DFT (PBEsol) gives Mg3 N7 Ti4 (C2/m, #12) a resistivity at 300 K of a square wire 8 nm wide of 51.9 μΩ cm.